DFT results

Compound	Space group	Case	Method	Remark	Result	measured
Cu5Si	P-62m, hexagonal	-2% uniaxial strain along [11-20]	r2SCAN	without LO-TO splitting	top zone-centre optical mode 296 cm⁻¹	-
MnNbO4	Pm	-	r2SCAN+U shifted to the HSE06 gap	-	long-wavelength limit of the optical refractive index n∞ 2.23; high-frequency dielectric constant 4.99; real refractive index (589 nm) 2.31; birefringence in the long-wavelength limit 0.310; birefringence at a wavelength of 589 nm 0.340; Abbe value 21	-
Sr3Rh4Bi4	I-43m, cubic	-	r2SCAN+rVV10	-	bismuth electric field gradient (Vzz) -34.2 ×10²¹ V/m²; Bi quadrupolar asymmetry parameter ηQ 0.00; unsigned quadrupole coupling constant (QCC) of Bi 349 MHz; highest pure quadrupole resonance frequency of bismuth 58.1 MHz	-
TlCaVBr6	C2/c, monoclinic	-	r2SCAN+U+rVV10	-	6s-projected electron count per Tl site in the occupied bands 2.0; Tl 6s-band center vs. VBM (occupied states) -3.45 eV; 6p-projected electron count per Tl site in the occupied bands 0.8; 3d-projected electron count per V site in the occupied bands 3.4; V 3d-band center vs. VBM (occupied states) -1.88 eV; 4p-projected electron count per Br site in the occupied bands 5.5	-
Fe4Co2PtNi3	Amm2, orthorhombic	at 6 GPa	r2SCAN	-	maximum distance from Ni to its first-shell neighbors 2.589 angstrom; volumetric strain -3.045 %	-
K4Al2Nb11O20F	I4/mmm, tetragonal	-	r2SCAN + spin-orbit coupling	-	Eg (r2SCAN+SOC) 0.74 eV	-
ordered Pd5Se0.5S3.5	P1, triclinic	-	HSE06	-	density of states within about 0.4 eV of the Fermi energy 0.319 states/eV per atom	-
Pd2AuZn5	I4/mmm	-	r2SCAN	-	interband part of Im ε(ω) at a photon energy of 3 eV 8.9; interband part of Im ε(ω) at a photon energy of 5 eV 5.1	-
La4Be5B11O27F	P1, triclinic	wavelength: 1064	at 1064 nm, r2SCAN carried to HSE06's gap by Miller's rule	-	maximum phase-matched effective nonlinear coefficient at 1064 nm 0.53 pm/V; phase-matched second-harmonic figure of merit d_eff²/n³ at a fundamental wavelength of 1064 nm 0.05 pm²/V²; powder SHG coefficient at 1064 nm 0.82 pm/V; maximum SHG coefficient d for parallel pump and harmonic polarizations at 1064 nm 1.26 pm/V	-
Mg3HgSSe3	Amm2, orthorhombic	-	LDA	-	hole eff. mass (directional harmonic avg.) 0.387 m₀; arithmetic mean of the Voigt and Reuss shear moduli 13.86 GPa; Hill-averaged Young's modulus 38.44 GPa; highest phonon frequency at q = 0 for the cell used in the calculation 340.6 cm⁻¹; Poisson's ratio (Hill) 0.386; longitudinal sound velocity vl (polycrystalline) 4.095 km s⁻¹	-
Rb3K4NaCl8	R-3m, rhombohedral	-	r2SCAN + spin-orbit coupling	-	hole-band spin splitting 0.00 meV; valence-band spin-splitting strength αv 0.00 eV Å; conduction-band spin splitting 0.00 meV; spin-splitting coefficient α for conduction electrons 0.00 eV Å	-
CaSnAs2	I-42d, tetragonal	-	HSE06+D3	-	calculated smallest valence-to-conduction band separation at the same k-point 1.26 eV; crystallographic density Dx 4.70 g cm⁻³; decomposition energy (negative if stable) 163 meV per atom	-
HfZr2S3Se3	P3m1, trigonal	-	rVV10	-	lowest zone-center optical phonon frequency (negative if imaginary) 20.27 cm⁻¹	-
ZnFeF5	P-1, triclinic	-	r2SCAN+U	-	C24 -21.8 GPa; C25 3.9 GPa; C26 -9.3 GPa; C34 3.5 GPa; C35 -14.3 GPa; C36 -14.8 GPa	-
FeAl	P4/mmm, tetragonal	-	r2SCAN	-	shear modulus G 57 GPa; tensile modulus 146 GPa	FeAl (ordered bcc, Pm-3m): Young's modulus = 263 GPa
LiZnSbO4	I-4, tetragonal	-	TASK	-	electron effective mass 0.53 m₀	-
InAlS2Se	Cmc21	sheet, 2 layers	HSE06+D3	-	energy of cleavage 0.22 J/m²	-
C19H18N2O	Cc	-	r2SCAN+rVV10	-	2p-projected electron count per N site in the occupied bands 3.6; N 2p-band center vs. VBM (occupied states) -5.94 eV	-
BaSrMgAsP	Cmc21, orthorhombic	-	r2SCAN+rVV10	-	Bader partial charge averaged over Ba sites 1.26 e; Bader partial charge averaged over Sr sites 1.42 e; Bader partial charge averaged over Mg sites 1.56 e; Bader partial charge averaged over As sites -2.15 e; Bader partial charge averaged over P sites -2.09 e	-
La2Ni4CuSi3	P-4m2, tetragonal	-	r2SCAN	metallic, and in good metals electrons carry most of the heat	ratio of bulk modulus to shear modulus 2.85; P-wave velocity VP 5.25 km s⁻¹; transverse sound velocity 2.57 km s⁻¹; average elastic wave velocity vm 2.89 km s⁻¹; Debye temperature (ΘD) 340 K; minimal lattice thermal conductivity (k_min) 0.91 W m-1 K-1	-
SrMg6In2	P4/mmm, tetragonal	-	r2SCAN	-	lowest zone-center optical phonon frequency (negative if imaginary) 65.12 cm⁻¹	-
anticotunnite Li2O	-	C dopant on an O site	HSE06	further charges may be stable	charge-state transition level (−1/−2) referenced to the VBM 4.73 eV; charge-state transition level (−1/−2) under the CBM 2.76 eV	-
C9H7N7	Pc, monoclinic	-	r2SCAN+rVV10	-	ratio of bulk modulus to shear modulus 2.63; P-wave velocity VP 4.16 km s⁻¹; transverse sound velocity 2.09 km s⁻¹; average elastic wave velocity vm 2.34 km s⁻¹; Debye temperature (ΘD) 331 K; minimal lattice thermal conductivity (k_min) 1.0 W m-1 K-1	-
NaAlSnTe4	I-4, tetragonal	-	r2SCAN	-	highest phonon frequency at q = 0 for the cell used in the calculation 325.5 cm⁻¹	-